Simulation summary

compound & symmetry & case & theory & remark & result \\
\hline
wilkmanite (Ni3Se4) & C2/m & (20-1) surface, ending in half a plane of Ni over Se & r2SCAN & - & work function 5.36 eV \\
BaO$_3$Sn$_2$ & C2/c & - & r2SCAN & - & electron density of states mass 2.6 m_e; effective density of conduction states at 300 K 1e+20 per cm³; distance to the next conduction band 0.73 eV; hole mass 0.76 m_e; hole density of states mass 1.9 m_e; effective density of valence states at 300 K 6.5e+19 per cm³ \\
AsBaO$_6$V & P2$_1$/c & T = 600 K & r2SCAN & - & median free path (heat carriers) 6.9 nm; median speed (heat carriers) 2.3 km/s; median lifetime (heat carriers) 3.1 ps \\
AsBaI$_6$Rb & P312 & - & r2SCAN+rVV10 & - & nearest neighbours (As–I) 2.88 Å; nearest neighbours (Ba–I) 3.42 Å; nearest neighbours (Rb–I) 3.61 Å \\
Cd$_7$MgTe$_8$ & F$\bar{4}$3m & - & r2SCAN and r2SCAN+rVV10 & - & largest Pockels coefficient 5.86 pm/V; largest n3r 110 pm/V; largest n3r over the permittivity along the field 11.1 pm/V; refractive index 2.66 \\
As$_4$Ba$_2$Cu$_3$ & Ibam & - & r2SCAN & - & elastic constant (C11) 111 GPa; elastic constant (C12) 39.4 GPa; elastic constant (C13) 36.8 GPa; elastic constant (C22) 107 GPa; elastic constant (C23) 43.0 GPa; elastic constant (C33) 96.3 GPa \\
Cl$_8$H$_2$KTa & P$\bar{1}$ & - & r2SCAN+rVV10 shifted to the HSE06 gap & - & refractive index at long wavelengths 1.81; electronic permittivity 3.27; refractive index at 589 nm 1.87; birefringence at long wavelengths 0.058; birefringence at 589 nm 0.061; Abbe number 18 \\
Sr2BiGeS5 & Cmc21 & - & r2SCAN+rVV10 & - & mean Bader charge (Sr) 1.56 e; mean Bader charge (Bi) 1.32 e; mean Bader charge (Ge) 1.06 e; mean Bader charge (S) -1.10 e \\
C$_{48}$B$_{26}$N$_{26}$ glass (ρ = 2.574 g/cm³) & - & - & r2SCAN+rVV10 & a learned potential made the glass; this method failed its lab check; its conductivities tend to be low & Allen-Feldman thermal conductivity at 300 K 1.80 W/(m K); thermal diffusivity at 300 K 0.876 mm²/s \\
Mg$_{17}$RhZn$_{11}$ & Cm & - & r2SCAN & - & states at the Fermi level 0.28 per eV per atom \\
(C$_8$H$_{14}$N$_2$)Br$_2$ & P$\bar{1}$ & - & r2SCAN+rVV10 & - & mean Bader basin volume (C) 10.0 Å³; mean Bader basin volume (H) 4.9 Å³; mean Bader basin volume (N) 12.7 Å³; mean Bader basin volume (Br) 39.4 Å³ \\
K3Cu(CN)4 & R3c & - & r2SCAN & - & nearest neighbours (C–N) 1.17 Å; nearest neighbours (Cu–C) 1.93 Å; nearest neighbours (K–N) 2.80 Å \\
SrCoGe2 & Cmcm & - & r2SCAN & - & quadrupole coupling size (Co) 14.6 MHz; highest NQR line (Co) 3.13 MHz \\
CCoSiTh & P4/nmm & - & r2SCAN & - & energy of formation -0.62 eV/atom \\
Ti$_3$W$_5$ & C2 & - & r2SCAN & - & volume 15.9 Å³/atom \\
MgMn2Ga2 & P4/mbm & - & r2SCAN & - & nearest neighbours (Mn–Ga) 2.53 Å; nearest neighbours (Mg–Ga) 2.87 Å \\
C$_{11}$H$_7$Br$_2$N$_5$O$_6$ & P$\bar{1}$ & - & r2SCAN+rVV10 & - & electron density of states mass 8.5 m_e; effective density of conduction states at 300 K 6.2e+20 per cm³; distance to the next conduction band 0.01 eV; hole mass 4.6 m_e; hole density of states mass 6.0 m_e; effective density of valence states at 300 K 3.7e+20 per cm³ \\
CsO$_7$SbZn$_4$ & P6$_3$mc & - & r2SCAN & - & mean Bader basin volume (Cs) 26.7 Å³; mean Bader basin volume (Zn) 10.2 Å³; mean Bader basin volume (Sb) 9.3 Å³; mean Bader basin volume (O) 12.8 Å³ \\
Ca4AsPO & I4mm & As vacancy & r2SCAN with HSE06 band edges & further charges may be stable & emission width at 300 K (electron capture at charge +2) 0.36 eV \\
HfIrTi$_2$ & Immm & - & r2SCAN & metallic, and in good metals electrons carry most of the heat & bulk over shear modulus 2.20; longitudinal sound speed 4.71 km/s; transverse sound speed 2.51 km/s; mean sound speed 2.80 km/s; Debye temperature 324 K; minimum lattice thermal conductivity 0.81 W/(m K) \\
Hf$_2$IrNi$_3$Si$_4$ & P$\bar{4}$m2 & - & r2SCAN & - & volume 13.8 Å³/atom \\
Bi$_2$Sc$_5$Tl$_2$ & Cmce & - & r2SCAN+rVV10 & - & volume 24.6 Å³/atom \\
C14H12O4S & Cc & - & HSE06 & - & computed least direct gap 3.56 eV; computed band gap with spin-orbit coupling 3.54 eV \\
InGaAl2Sb4 & Pmm2 & - & PBEsol & - & lowest optical phonon at the zone centre (negative if imaginary) 41.89 cm⁻¹; mean lattice thermal conductivity at 300 K 15.36 W/(m K); mean lattice thermal conductivity at 300 K with a single isotope of each element 15.49 W/(m K) \\
AgCl$_6$Ge$_2$Li (110) surface & Pa$\bar{3}$ & - & r2SCAN & perhaps lowered by a distortion & surface energy 0.16 J/m2 \\
SrPbHf2O6 & Imm2 & - & r2SCAN + spin-orbit coupling & - & valence spin splitting 1 meV; conduction spin splitting 31 meV; conduction spin splitting coefficient α 0.48 eV Å \\
Ca$_2$HfO$_4$ & Pbam & - & r2SCAN+U, scaled to measurement & - & energy of Mn²⁺'s emission from r2SCAN+U 1.63 eV \\
Gd$_2$Ir$_2$Mg$_3$RhY & Amm2 & - & r2SCAN & - & electrons per atom (filled shells, Rh 4d) 8.9; band centre from the Fermi level (filled shells, Rh 4d) -2.30 eV; electrons per atom (filled shells, Ir 5d) 8.3; band centre from the Fermi level (filled shells, Ir 5d) -2.47 eV \\
MgN$_3$PaSr & P2$_1$/m & - & r2SCAN & - & distance to the next valence band 0.00 eV \\
O$_2$SnSr & Pmmn & - & HSE06 & - & computed least direct gap 1.89 eV; computed band gap with spin-orbit coupling 1.79 eV \\
CrMn$_6$Ti$_5$ & Immm & under 7.5 GPa pressure & r2SCAN & - & computed band gap 0.00 eV \\
AlInSr$_2$ & Amm2 & - & r2SCAN & - & quadrupole coupling size (Al) 7.50 MHz; highest NQR line (Al) 2.24 MHz \\